When monoclinic VF3·2H2O (space group P21/c) is calculated with r2SCAN+U+rVV10, the pressure coefficient of the band gap dE_g/dP is -12.2 meV/GPa, the calculated dE_g/d ln V is 0.35 eV, the calculated derivative of the smallest direct gap with respect to ln V is 0.49 eV, the log-log slope of magnetic moment versus volume is 0.01 and the bulk modulus B is 29.0 GPa.
We ran DFT-r2SCAN on monoclinic Sr2InRuO6 (space group P21/c) and found that its hole eff. mass (2° from ab-plane normal) is 2.1 mₑ, its hole effective mass along the b axis is 3.4 mₑ and its hole mass 2° off the a-axis is 3.8 mₑ.
When a Si vacancy in orthorhombic MgSi2B12 (space group Pnma) (4c site at fractional coordinates (0.08, 0.25, 0.87), growth optimized for forming this defect) is calculated with r2SCAN with HSE06 band edges, the E_f(q = -4, EF = E_VBM) is 12.40 eV.
We ran DFT-HSE06 on monoclinic SrHfVO5 (space group C2/c) and found that its magnitude of the largest V magnetic moment within atomic spheres is 0.73 Bohr magnetons.
When triclinic C12H15N5O8 (space group P-1) is calculated with r2SCAN+rVV10, the energy above the convex hull is 129 meV/atom, the cohesive energy is 4.90 eV atom⁻¹ and the theoretical density is 1.70 g/cm^3.
We ran r2SCAN+rVV10 on Im-3m W(111) on Cmc21 WP2(111) and found that its work of separation W_sep is 4.11 J/m2, its shortest interatomic distance across the interface is 2.31 Å and its contact potential difference Φ(W) − Φ(WP2) is -0.34 eV.
We ran DFT-r2SCAN on monoclinic MoZr2Se3Te3 (space group Cm) (remark: not the ground state; doubtful: it includes the strain energy of another functional's geometry) and found that its formation enthalpy is -0.9 eV atom⁻¹.
We ran DFT-r2SCAN on monoclinic LaFeAl (space group C2/m) and found that its Bader volume averaged over La sites is 24.4 Å^3, its Bader volume averaged over Fe sites is 21.0 Å^3 and its Bader volume averaged over Al sites is 20.1 Å^3.
We ran DFT-r2SCAN on orthorhombic Ba(OH)F (space group Pmn21) and found that its formation enthalpy is -2.7 eV atom⁻¹.
We ran r2SCAN with the coupling to phonons on HoMgRuH6 (space group F-43m) and found that its r2SCAN Sommerfeld coefficient is 13.23 mJ/(mol K²).
We ran DFT-r2SCAN on orthorhombic Nb14RuPd (space group Cmmm) and found that its cell volume per atom is 17 A^3/atom.
We ran vdW-DF3-opt2 on tetragonal PdAg3 (space group I4/mmm) and found that its DOS near EF (about ±0.2 eV) is 0.284 states/eV per atom and its total energy with respect to the Pm-3m structure is 1.30 meV/atom.
We ran DFT-r2SCAN on tetragonal CaLa3Ag4 (space group P4/mmm) and found that its K0 is 52 GPa.
We ran r2SCAN+U on orthorhombic Na2PbNpF8 (space group Pmmm) and found that its Np-site μ_spin magnitude (incl. SOC) is 2.50 Bohr magnetons and its total spin magnetic moment with spin-orbit coupling is 2.89 μB per formula unit.
When cubic TiTaWIr (space group F-43m) is calculated with DFT-r2SCAN, the K0 is 255 GPa.
When the Ag interstitial in orthorhombic BaTi3Nb4O17 (space group Cmcm) is calculated with DFT-r2SCAN (remark: may include the filling of a band), the interstitial silver binding energy is -1.95 eV.
When cubic MnCoRuSn (space group F-43m) is calculated with DFT-r2SCAN, the minimum Co–Sn interatomic distance is 2.66 Å and the minimum Mn–Ru interatomic distance is 2.66 Å.
We ran r2SCAN + spin-orbit coupling on monoclinic CuScTe2 (space group C2/m) (remark: The undoped crystal's own electrons and holes change the coefficient by 10 μV/K or more up to 10¹⁸ per cm³ at 300 K, up to 10¹⁹ at 600 K and up to 10²⁰ at 900 K, and the second set's often at heavier doping and lower temperature too. Those values hang on the gap, and on giving electrons and holes the same relaxation time. r2SCAN usually makes a gap too narrow. HSE06 gives these bands a gap of 0.48 eV) and found that its Seebeck coefficient S (undoped, DOS scattering, 300 K) is 203 μV/K, its Seebeck coefficient S (undoped, DOS scattering, 600 K) is 141 μV/K and its Seebeck coefficient S (undoped, DOS scattering, 900 K) is 124 μV/K.
When the (311) surface of AgIr3O8 (space group C2/m) is calculated with DFT-r2SCAN, the γ_surf is 1.3 J/m2.
We ran DFT-HSE06 on monoclinic C4H16Fe3N4Se4 (space group C2/c) and found that its calculated energy gap is 2.2 eV.
We ran DFT (LDA) on triclinic C32H16B2Co2O8 (space group P-1) (+2.4% [100] uniaxial strain) and found that its calculated minimum direct energy gap is 1.660 eV.
We ran DFT-r2SCAN on orthorhombic La3ScSi2 (space group Immm) and found that its Bader volume averaged over La sites is 26.9 Å^3, its Bader volume averaged over Sc sites is 16.5 Å^3 and its Bader volume averaged over Si sites is 35.2 Å^3.
We ran DFT-r2SCAN on monoclinic BeCdZn2Te4 (space group Cm) and found that its cell volume per atom is 29 A^3/atom.
When a substitutional Fe impurity at the Ge site in orthorhombic Ag8GeS6 (space group Pna21) (at the allowed chemical potentials that minimize its formation energy) is calculated with r2SCAN with HSE06 band edges (remark: further charges may be stable), the defect formation energy at mid-gap is 0.62 eV.
When conduction-band electrons in h-boron nitride (space group P63/mmc) is calculated with PBEsol on HSE06 bands (remark: The power factor isn't converged with the carriers' mesh of wavevectors), the drift mobility at room temperature is 62 cm² V⁻¹ s⁻¹, the μw (300 K) is 230 cm² V⁻¹ s⁻¹, the diffusion coefficient D at room temperature is 1.6 cm²/s, the momentum relaxation time at room temperature is 22 fs, the percentage of resistivity due to acoustic-phonon scattering, rounded to the nearest 5 percent is 40 and the conductivity effective mass at room temperature is 0.62 mₑ.
We ran DFT (LDA) on hexagonal ScGa2 (space group P6/mmm) and found that its wavenumber of the lowest-lying optical phonon at the Brillouin zone centre (negative if imaginary) is 56.58 cm⁻¹.
When a substitutional N impurity at the Te site in orthorhombic ScSbTe3 (space group Pnma) (4c position, (x, y, z) = (0.49, 0.25, 0.62)) is calculated with r2SCAN+rVV10 with HSE06 band edges, the (0/-1) level relative to the valence band maximum is 0.01 eV and the (0/-1) level's depth below the conduction band minimum is 1.14 eV.
We ran r2SCAN+rVV10 shifted to the HSE06 gap on trigonal scandium(III) sulfide (space group P-3m1) and found that its long-wavelength index of refraction is 2.55, its ε_inf is 6.51, its refractive index at a wavelength of 589 nm is 2.74, its optical anisotropy Δn in the long-wavelength limit is 0.229, its optical birefringence at 589 nm is 0.288 and its energy at which direct absorption first reaches 1 per micrometre is 3.33 eV.
When orthorhombic LaAg2Al5 (space group Immm) is calculated with DFT-r2SCAN, the calculated energy gap is 0.0 eV.
When monoclinic Fr4CoO4 (space group C2/m) is calculated with r2SCAN+U+rVV10, the principal component of the electric field gradient at the cobalt site is 0.91 ×10²¹ V/m², the (Vxx − Vyy)/Vzz at the Co site is 0.31, the magnitude of e²qQ/h at the Co site is 9.29 MHz, the highest nuclear quadrupole resonance frequency of cobalt is 1.97 MHz, the principal component of the electric field gradient at the oxygen site is -8.42 ×10²¹ V/m² and the (Vxx − Vyy)/Vzz at the O site is 0.71.
When SnSe3 (space group P21/m) (at 300 K) is calculated with r2SCAN+rVV10, the phonon frequency at 50% of cumulative κ_lat (grain size 100 nm) is 36 cm⁻¹ and the phonon frequency at 90% of cumulative κ_lat (grain size 100 nm) is 112 cm⁻¹.
We ran r2SCAN+rVV10 on Sr8GeBi5 (space group I-4) and found that its calculated electronic band gap Eg with SOC included is 0.00 eV.